First-principles data

According to r²SCAN, hexagonal LiTaO2 (space group P63/mmc, No. 194) has a volume of the conventional unit cell (8 atoms) of 75.76 Å³ and a volume per atom of 9.470 Å³.
At the MACE-MPA-0 (machine-learned potential) level, tetragonal GeBi2Te4 (space group I-4m2, No. 119) shows a volume of the conventional unit cell (Z = 2) of 474.5 Å³ and a volume per atom of 33.89 Å³.
At the r²SCAN level, rhombohedral Rb6Bi2O (space group R-3, No. 148) shows a volume of the conventional unit cell (hexagonal axes, Z = 3) of 1072 Å³ and a volume per atom of 39.69 Å³.
At the r2SCAN+U level, orthorhombic Sr2Pb2CuFeO6 (space group Pnc2, No. 30) shows a volume of the conventional unit cell (24 atoms) of 372.7 Å³.